{"compound": "monoclinic MoZn", "space_group": "P2_1/m", "method": "PBEsol+DMFT", "Sommerfeld coefficient γ [mJ/(mol K²)]": 2.358}
{"compound": "monoclinic Cu2MgIn2S5", "space_group": "Cm", "method": "r2SCAN meta-GGA", "entropy of lattice vibrations at 50 K [J/(mol K)]": 42, "entropy of lattice vibrations at 100 K [J/(mol K)]": 112, "entropy of lattice vibrations at 200 K [J/(mol K)]": 232, "entropy of lattice vibrations at 298 K [J/(mol K)]": 318, "entropy of lattice vibrations at 600 K [J/(mol K)]": 484, "entropy of lattice vibrations at 1000 K [J/(mol K)]": 609}
{"compound": "Si0.75Y0.25O1.875 glass", "method": "r²SCAN+rVV10", "remark": "a learned potential made the glass", "phonon entropy Sph (T = 300 K) [k_B per atom]": 1.91, "zero point energy EZP [meV/atom]": 94.6}
{"compound": "NiIn intermetallic", "method": "r2SCAN meta-GGA", "relative volume of formation [%]": -7.49, "heat of formation (ΔH_form) [kJ/mol]": -43.0, "energy with respect to the most stable combination of other phases [kJ/mol]": -7.0, "modulus of elasticity in tension [GPa]": 151, "incompressibility [GPa]": 117, "shear modulus G [GPa]": 59}
{"compound": "orthorhombic MnCo2Al3", "space_group": "Cmmm", "method": "PBEsol+DMFT", "remark": "not the ground state", "Sommerfeld coefficient γ [mJ/(mol K²)]": 39.702}
{"compound": "orthorhombic HfZrAs", "space_group": "Pnma", "method": "r2SCAN meta-GGA", "formation energy relative to the convex hull [meV/atom]": 16, "cohesive energy Ec [eV atom⁻¹]": 5.95, "total density of states (TDOS) at EF [per eV per atom]": 0.68, "bare Sommerfeld coefficient [mJ/(mol K²)]": 4.80, "density ρ [g cm⁻³]": 9.76, "spin-orbit-corrected formation energy per atom [eV atom⁻¹]": -0.973}
{"compound": "orthorhombic CuSc3O6", "space_group": "Imma", "method": "PET-MAD, harmonic, on a structure that the potential relaxed and DFT didn't", "MLIP ratio of the top to the bottom of the first phonon gap (1 if gapless)": 1.03, "vibrational zero-point energy calculated with a machine learning force field [meV/atom]": 68.9, "vibrational entropy at 298 K from a machine-learning potential [J/(mol K)]": 172}
{"compound": "monoclinic Mg3Zr2NbN6", "space_group": "C2/m", "method": "r2SCAN meta-GGA", "formation energy relative to the convex hull [meV/atom]": 52, "cohesive energy Ec [eV atom⁻¹]": 5.76, "total density of states (TDOS) at EF [per eV per atom]": 0.17, "bare Sommerfeld coefficient [mJ/(mol K²)]": 4.8, "density ρ [g cm⁻³]": 5.39}
{"compound": "cubic NiPt3Cu12", "space_group": "Im-3m", "method": "PBEsol+DMFT", "Sommerfeld coefficient γ [mJ/(mol K²)]": 21.14}
{"compound": "amorphous C59H41 at 1.718 g/cm³", "method": "r²SCAN+rVV10", "remark": "a learned potential made the glass", "phonon entropy Sph (T = 300 K) [k_B per atom]": 0.692, "zero point energy EZP [meV/atom]": 224}
{"compound": "monoclinic La4Ga2N", "space_group": "C2/m", "method": "r2SCAN meta-GGA", "formation energy relative to the convex hull [meV/atom]": 59, "cohesive energy Ec [eV atom⁻¹]": 4.56, "total density of states (TDOS) at EF [per eV per atom]": 0.67, "bare Sommerfeld coefficient [mJ/(mol K²)]": 11.06, "density ρ [g cm⁻³]": 6.32}
{"compound": "γ′-TiCo3", "system": "-1.2% biaxial strain parallel to (111)", "method": "PBEsol+DMFT", "Sommerfeld coefficient γ [mJ/(mol K²)]": 23.444}
{"compound": "trigonal YScCF2", "space_group": "P3m1", "method": "r2SCAN meta-GGA", "entropy of lattice vibrations at 50 K [J/(mol K)]": 4.5, "entropy of lattice vibrations at 100 K [J/(mol K)]": 23.5, "entropy of lattice vibrations at 200 K [J/(mol K)]": 70.0, "entropy of lattice vibrations at 298 K [J/(mol K)]": 108.0, "entropy of lattice vibrations at 600 K [J/(mol K)]": 187.0, "entropy of lattice vibrations at 1000 K [J/(mol K)]": 248.5}
{"compound": "KFe3(SeO4)2(OH)6", "space_group": "R-3m", "method": "r²SCAN+U", "CV,m at 50 K [J/(mol K)]": 65, "CV,m at 100 K [J/(mol K)]": 172, "CV,m at 200 K [J/(mol K)]": 322, "CV,m at 298 K [J/(mol K)]": 413, "CV,m at 600 K [J/(mol K)]": 533, "CV,m at 1000 K [J/(mol K)]": 580}
{"compound": "MnFe3Co2Ni2", "space_group": "Amm2", "system": "at 15 GPa", "method": "PBEsol+DMFT", "Sommerfeld coefficient γ [mJ/(mol K²)]": 106.56}
{"compound": "double perovskite Ba2MgMoO6", "method": "r²SCAN, harmonic, at constant volume", "harmonic heat capacity at 298 K by r2SCAN [J/(mol K)]": 199}
{"compound": "amorphous Sb22As14Se64", "method": "r²SCAN+rVV10", "remark": "a learned potential made the glass", "phonon entropy Sph (T = 300 K) [k_B per atom]": 5.29, "zero point energy EZP [meV/atom]": 23.3}
{"compound": "Ti6O", "space_group": "P-31m", "system": "+2% biaxial strain in the (11-20) plane", "method": "PBEsol+DMFT", "Sommerfeld coefficient γ [mJ/(mol K²)]": 16.394}
{"compound": "RuB", "space_group": "P-6m2", "system": "-1% biaxial strain in the (10-10) plane", "method": "PBEsol+DMFT", "Sommerfeld coefficient γ [mJ/(mol K²)]": 1.368}
{"compound": "GdY2PdPt2In3", "space_group": "Amm2", "method": "r2SCAN meta-GGA", "formation energy relative to the convex hull [meV/atom]": 1, "cohesive energy Ec [eV atom⁻¹]": 4.94, "total density of states (TDOS) at EF [per eV per atom]": 0.69, "bare Sommerfeld coefficient [mJ/(mol K²)]": 14.58, "density ρ [g cm⁻³]": 9.96, "spin-orbit-corrected formation energy per atom [eV atom⁻¹]": -1.050}
{"compound": "orthorhombic Sc2CuIn3", "space_group": "Pmm2", "method": "r2SCAN meta-GGA", "formation energy relative to the convex hull [meV/atom]": 68, "cohesive energy Ec [eV atom⁻¹]": 3.57, "total density of states (TDOS) at EF [per eV per atom]": 0.56, "bare Sommerfeld coefficient [mJ/(mol K²)]": 7.92, "density ρ [g cm⁻³]": 6.59}
{"compound": "hexagonal Zr5Sb4", "space_group": "P6_3/mcm", "method": "r2SCAN meta-GGA", "entropy of lattice vibrations at 50 K [J/(mol K)]": 36.0, "entropy of lattice vibrations at 100 K [J/(mol K)]": 120.6, "entropy of lattice vibrations at 200 K [J/(mol K)]": 249.3, "entropy of lattice vibrations at 298 K [J/(mol K)]": 333.9, "entropy of lattice vibrations at 600 K [J/(mol K)]": 486.9, "entropy of lattice vibrations at 1000 K [J/(mol K)]": 601.2}
{"compound": "amorphous Ti61Ge22Nb17 oxide", "method": "r²SCAN+rVV10", "remark": "a learned potential made the glass", "phonon entropy Sph (T = 300 K) [k_B per atom]": 2.14, "zero point energy EZP [meV/atom]": 75.6}
{"compound": "tetragonal SrNi2Si2", "space_group": "I4/mmm", "method": "PBEsol+DMFT", "Sommerfeld coefficient γ [mJ/(mol K²)]": 7.720}